Within GGA-PBEsol, NaRbO$_{2}$ (Imm2, no. 44) is found to have a min. optical phonon freq. at Γ (imag. as negative) of 117.9 cm^-1, a direction-averaged optical dielectric constant of 2.614 and a direction-averaged n(0) of 1.617.
Within GGA-PBEsol, the (110) facet of monoclinic Li2UBr6 (No. 12) (11.4 Å film) is found to have a largest on-site spin moment of 1.911 μB.
Within r²SCAN, Sc$_{6}$Pd$_{5}$Sb (Cmmm, no. 65) is found to have a N(E$_{F}$) with SOC of 0.45 per eV per atom.
Ti$_{3}$Ru$_{4}$Si (Im$\bar{3}$m, no. 229) was studied in r²SCAN, where its spin polarization of the current (negative for minority spin) equals 0.00 %, its minimum plasma frequency over all directions equals 3.10 eV, its intraband plasma frequency maximised over crystal directions equals 3.10 eV, its resistivity scaling figure of merit ρ$_{0}$ × λ equals 36.4 10⁻¹⁶ Ω m², its minimum ρλ over the transport axes equals 36.4 10⁻¹⁶ Ω m² and its resistivity times electron mean free path along the axis where the product is largest equals 36.4 10⁻¹⁶ Ω m².
Within r²SCAN, CePu$_{2}$PN$_{5}$ (I4/mcm, no. 140) is found to have a Ce-site μ$_{spin}$ magnitude (incl. SOC) of 0.82 μB, a Pu-site μ$_{spin}$ magnitude (incl. SOC) of 3.90 μB, a N-site μ$_{spin}$ magnitude (incl. SOC) of 0.07 μB and a total spin magnetic moment with spin-orbit coupling of 9.66 μB per formula unit.
amorphous Sn54Mg26Ga20 oxide was studied in r2SCAN+rVV10 (remark: a learned potential made the glass), where its clamped-ion relative permittivity equals 3.85 and its zero-frequency dielectric constant equals 13.8.
Within r2SCAN+DMFT at 600 K with U = 8.5 eV, CrTa2O7 (I-4m2) (u: 8.5, double counting: following, bands: r2scan, kelvin: 600) is found to have a smaller of the magnetic-ion shares of the valence and conduction band edge states in DMFT, taken as 0 when no gap exists or a wide band sets it of 0.00 %.
The (10-10) surface of Fe3NiP2 (P-62m) was studied in r²SCAN, where its surface formation energy equals 1.8 J/m².